DFT results

formula; symmetry; theory; result
Pt₁₄FeMn; Amm2, #38; DFT-r2SCAN; "magnitude of the Mn spin magnetic moment with spin-orbit coupling 4.01 μ_B; magnitude of the Fe spin magnetic moment with spin-orbit coupling 3.50 μ_B"
YbP₅; P2₁/m, #11; DFT-r2SCAN; magnitude of the Yb spin magnetic moment with spin-orbit coupling 0.35 μ_B
EuFrO₂; P6₃/mmc, #194; DFT-r2SCAN; "magnitude of the Eu spin magnetic moment with spin-orbit coupling 6.00 μ_B; total spin moment (SOC included) 5.97 μB per formula unit"
VTa₂Ra₃O₉; P3̄m1, #164; r2SCAN+U; magnitude of the V spin magnetic moment with spin-orbit coupling 2.20 μ_B
MnCoSn4; I4/m; DFT-r2SCAN; "magnitude of the Co spin magnetic moment with spin-orbit coupling 1.05 μ_B; total spin moment (SOC included) 1.02 μB per formula unit"
CrSb2S4Br; C2/m; r2SCAN+rVV10; magnitude of the Cr spin magnetic moment with spin-orbit coupling 2.77 μ_B
AmCuBr₆; C2/m, #12; r2SCAN+rVV10; "magnitude of the Cu spin magnetic moment with spin-orbit coupling 0.52 μ_B; magnitude of the Am spin magnetic moment with spin-orbit coupling 5.22 μ_B; magnitude of the Br spin magnetic moment with spin-orbit coupling 0.14 μ_B; total spin moment (SOC included) 3.91 μB per formula unit"
Zr2MnIr; P4/mmm; DFT-r2SCAN; "magnitude of the Zr spin magnetic moment with spin-orbit coupling 0.39 μ_B; magnitude of the Mn spin magnetic moment with spin-orbit coupling 3.20 μ_B; magnitude of the Ir spin magnetic moment with spin-orbit coupling 0.29 μ_B; total spin moment (SOC included) 2.16 μB per formula unit"